Sc2SbTe (R3m) / r2SCAN+rVV10 / volume of the conventional unit cell (hexagonal axes): 305.4 Å³ / number of formula units Z: 3
zinc-blende MgSe (F-43m) / DFT (PBEsol) / volume of the conventional unit cell: 209.2 Å³ / number of formula units Z: 4
TiGeSi (C2/c) / DFT (PBEsol) / volume of the conventional unit cell (Z = 4): 175.6 Å³ / volume per atom: 14.64 Å³
CuBaSeF (P4/nmm) / r2SCAN+D4 / volume of the conventional unit cell: 161.6 Å³ / number of formula units Z: 2 / volume per atom: 20.20 Å³
GaCuCl4 (P-42c) / DFT (PBE) / volume of the conventional unit cell: 328.1 Å³ / number of atoms in the cell: 12
LaPdIn6 (P4/mmm) / r2SCAN meta-GGA / volume of the conventional unit cell (8 atoms): 201.6 Å³
ThSiSe (I4/mmm) / r2SCAN meta-GGA / volume of the conventional unit cell (12 atoms): 284.2 Å³
GaTlCu2S4 (I-4) / r2SCAN meta-GGA / volume of the conventional unit cell (16 atoms): 325.9 Å³
Pt2CuAl (P4/mmm) / DFT (PBEsol) / volume of the conventional unit cell (Z = 1): 54.44 Å³
HfCa2Se4 (I4/mmm) / OFR2 / volume of the conventional unit cell (Z = 2): 379.8 Å³
GaInMgTe2Se2 (R3m) / r2SCAN+rVV10 / volume of the conventional unit cell (hexagonal axes, 21 atoms): 611.9 Å³ / volume per atom: 29.14 Å³
AlGa3Mg2O8 (R-3m) / SevenNet-l3i5+D3(BJ) (machine-learned potential) / volume of the conventional unit cell (hexagonal axes, 42 atoms): 433.6 Å³